With rev-vdW-DF2, we obtain for FeOCl-type zirconium nitride iodide a volume of the conventional unit cell (6 atoms) of 145.7 Å³.

Calculations on the Ag-In compound AgIn3 in P-6m2 with optB88-vdW yield a cell volume of 100.5 Å³, a number of atoms in the cell of 4 and a volume per atom of 25.12 Å³.

Calculations on hexagonal close-packed magnesium metal with r2SCAN meta-GGA yield a conventional cell volume (2 atoms) of 44.88 Å³.

With HSEsol, we obtain for the cesium calcium chloride Cs2CaCl4 in I4/mmm a conventional cell volume of 485.1 Å³ and a number of formula units Z of 2.

With r2SCAN meta-GGA, we obtain for the cesium potassium vanadium nitride CsKV2N4 in F-43m a cell volume of 565.3 Å³ and a number of formula units Z of 4.

Calculations on rutile HfO2 in P42/mnm with DFT (PBE) yield a unit cell volume of 77.03 Å³ and a number of formula units Z of 2.

With r2SCAN meta-GGA, we obtain for the niobium oxide Nb2O in P-31m a unit-cell volume (Z = 3) of 122.9 Å³.

Calculations on the potassium tin selenide KSn2Se3 in P-3m1 with r2SCAN+rVV10 yield a unit cell volume of 166.8 Å³ and a number of formula units Z of 1.